First-principles data

According to r2SCAN, SrCaMg [Pnma] has a V_zz at the Sr nucleus of 1.23 ×10²¹ V/m², an EFG asymmetry parameter η at the Sr site of 0.35, an unsigned quadrupole coupling constant (QCC) of Sr of 9.06 MHz, a frequency of the uppermost Sr NQR line of 1.49 MHz, a V_zz at the Ca nucleus of -0.04 ×10²¹ V/m² and a V_zz at the Mg nucleus of -0.11 ×10²¹ V/m².
At the r2SCAN level, MnFeSi [Pnma] shows a V_zz at the Si nucleus of -2.23 ×10²¹ V/m² and an EFG asymmetry parameter η at the Si site of 0.57.
According to r2SCAN, Pd12InGa3 [P4/mmm] has a V_zz at the In nucleus of 0.97 ×10²¹ V/m², an EFG asymmetry parameter η at the In site of 0.00, an unsigned quadrupole coupling constant (QCC) of In of 18.0 MHz and a frequency of the uppermost In NQR line of 3.01 MHz.
According to r2SCAN, Ti2PdAl8 [P4/mmm] has a V_zz at the Ti nucleus of -0.67 ×10²¹ V/m², an EFG asymmetry parameter η at the Ti site of 0.00, an unsigned quadrupole coupling constant (QCC) of Ti of 4.02 MHz, a frequency of the uppermost Ti NQR line of 0.860 MHz, a V_zz at the Pd nucleus of 4.46 ×10²¹ V/m² and an EFG asymmetry parameter η at the Pd site of 0.00.
At the r2SCAN+rVV10 level, LaAgSnTe3 [P21/m] shows a V_zz at the Sn nucleus of -5.90 ×10²¹ V/m² and an EFG asymmetry parameter η at the Sn site of 0.33.
At the r2SCAN level, Li4EuN2 [I41/amd] shows a V_zz at the Eu nucleus of -11.0 ×10²¹ V/m², an EFG asymmetry parameter η at the Eu site of 0.00, an unsigned quadrupole coupling constant (QCC) of Eu of 240 MHz, a frequency of the uppermost Eu NQR line of 72.1 MHz, a V_zz at the N nucleus of -0.74 ×10²¹ V/m² and an EFG asymmetry parameter η at the N site of 0.59.
At the r2SCAN+rVV10 level, Tl2BiInI6 [R3] shows a V_zz at the Bi nucleus of 0.79 ×10²¹ V/m², an EFG asymmetry parameter η at the Bi site of 0.00, an unsigned quadrupole coupling constant (QCC) of Bi of 8.03 MHz, a frequency of the uppermost Bi NQR line of 1.34 MHz, a V_zz at the In nucleus of 0.82 ×10²¹ V/m² and an EFG asymmetry parameter η at the In site of 0.00.
According to r2SCAN+rVV10, Fr2ZrTe3 [Cmcm] has a V_zz at the Fr nucleus of 12.7 ×10²¹ V/m², an EFG asymmetry parameter η at the Fr site of 0.71, a V_zz at the Zr nucleus of -3.46 ×10²¹ V/m², an EFG asymmetry parameter η at the Zr site of 0.85, an unsigned quadrupole coupling constant (QCC) of Zr of 14.7 MHz and a frequency of the uppermost Zr NQR line of 3.99 MHz.